SrBr2 (strontium dibromide) [Pbca], (211) surface; r2SCAN meta-GGA; surface ionisation energy: 6.89 eV
I4/mcm Ni2B(110) on Fm-3m VN(100); r²SCAN+rVV10; work of separation: 2.77 J m-2; shortest film–substrate distance: 1.89 Å; Φ(Ni2B) − Φ(VN): 1.07 eV
Pd5Ag4Zn [P4/mmm]; DFT (PBEsol); bulk modulus K: 157 GPa
scheelite-type yttrium chromate(V); r²SCAN+U and HSE06; vibrational frequency with the highest IR intensity: 759 1/cm; integrated molar absorption coefficient of the strongest IR band: 3048 km/mol; combined IR intensity of all vibrational modes: 6449 km/mol; highest polar LO phonon frequency: 918 1/cm
SrCoNiGe2 [I-4m2]; r2SCAN meta-GGA; magnitude of the Co quadrupole coupling constant: 19.6 MHz; max. NQR freq. (Co): 4.19 MHz; electric field gradient (EFG) Vzz at nickel nuclei: -0.95 ×10²¹ V/m²; asymmetry parameter of the electric field gradient at Ni: 0.05; magnitude of the Ni quadrupole coupling constant: 3.72 MHz; max. NQR freq. (Ni): 1.86 MHz
wurtzite gallium(III) arsenide [P63mc], temperature: 300, bands: hse06, carriers: electrons, doping: 18; AMSET (r²SCAN's bands fitted to HSE06's, without spin-orbit coupling); AMSET-calculated electron mobility μe at 300 K: 5017 cm²/(V s); second-best-axis μn at 300 K computed with AMSET: 4557 cm²/(V s); relative contribution of polar optical phonons to electron scattering in the pure crystal at 300 K: 91 %; intrinsic electron–polar-phonon scattering rate at 300 K: 3.8 per ps; μe (AMSET, n = 10¹⁸ cm⁻³, T = 300 K): 1982 cm²/(V s); conductivity from AMSET for 10¹⁸ cm⁻³ electron doping at 300 K: 318 S/cm; vs observed: GaAs (zinc blende, F-43m): electron mobility 0.85 m²/(V s) (298 K)
Sr2MnO3Cl [P4/nmm]; HSE06 hybrid DFT; largest sphere-integrated Mn moment magnitude: 3.28 μ_B; largest sphere-integrated O moment magnitude: 0.15 μ_B
GeI2 on HfSe3; r²SCAN+rVV10 with HSE06 band edges; conduction-band offset (GeI2 minus HfSe3): 1.044 eV
monoclinic HgCdO2(100)/hexagonal CdSe(10-10); r²SCAN+rVV10; work of separation: 0.54 J m-2; shortest film–substrate distance: 2.28 Å; dipole potential step across the interface: -0.61 eV
Na2VAs2 [Ibam]; r²SCAN + spin-orbit coupling; magnetocrystalline anisotropy constant: 0.58 MJ/m³; magnetocrystalline energy: 0.43 meV per magnetic atom
hexagonal diamond elemental silicon, biaxial ε∥ = +0.75%, (0001) plane; DFT-LDA; wavenumber of the lowest-lying optical phonon at the Brillouin zone centre (negative if imaginary): 95.75 1/cm
CaMgSe2 [R-3m], Pr on Ca's site; HSE06 hybrid DFT (remark: further charges may be stable; 4f levels left out); ε(0/+1) − Ev: 2.92 eV; Ec − ε(0/+1): 0.44 eV; ε(-1/0) − Ev: 3.30 eV; Ec − ε(-1/0): 0.06 eV
FeNi2Al4 [R-3m]; r2SCAN meta-GGA; elastic tensor component C11: 260 GPa; elastic tensor component C12: 87.1 GPa; elastic tensor component C13: 69.0 GPa; elastic tensor component C33: 277 GPa; elastic tensor component C44: 91.3 GPa; elastic tensor component C14: -4.8 GPa
Pb2(PO4)I [P21/c]; r2SCAN meta-GGA; static εr: 25.3
Hf2FeIn [P4/mmm]; HSE06 hybrid DFT; calculated bandgap: 0.00 eV
(112) HfIrAs surface [Pnma]; r2SCAN meta-GGA; work function φ: 4.28 eV
Mg2Ir3Sb [P-3m1]; r2SCAN meta-GGA; bulk modulus K: 184 GPa
ZrP2Se6 [R3]; r²SCAN+rVV10 and r²SCAN; largest longitudinal component of the piezoelectric stress tensor in any direction: 0.09 C m⁻²; longitudinal piezoelectric d constant maximised over direction: 2.9 pC/N; highest shear-mode piezoelectric charge coefficient: 5.8 pC/N; unsigned hydrostatic piezo coefficient dh: 0.3 pC/N; longitudinal g_max: 26.9 mV m/N; largest squared electromechanical coupling coefficient for thickness vibration: 0.2 %
Sn3Pb2Si3 [P3m1], (10-10)-plane biaxial strain: +1%, cell clamped out of plane; DFT (PBEsol) (remark: without LO-TO splitting); ω_max(Γ): 307 1/cm
CuCrZrS4 [Imma]; r2SCAN meta-GGA; sulfur 3p band centre (filled states only, valence band top at zero): -3.51 eV
Ba2GeS3F2 [Pnma], at 300 K; r2SCAN meta-GGA; lattice contribution to the thermal conductivity parallel to a: 3.6 W m⁻¹ K⁻¹; LTC along the b-axis: 2.5 W m⁻¹ K⁻¹; LTC along the c-axis: 2.3 W m⁻¹ K⁻¹
Rh2B [Pnma]; r²SCAN+D3(BJ); DOS within ~0.4 eV of EF: 0.720 states/eV per atom
Ba2Pt2Zn [Fdd2]; r2SCAN meta-GGA; wavelength at the reflectance minimum: 490 nm; reflectivity at the dip: 36 %
K(110)/rutile-structured MgF2(100) interface; r²SCAN+rVV10; equilibrium interface separation deq: 2.37 Å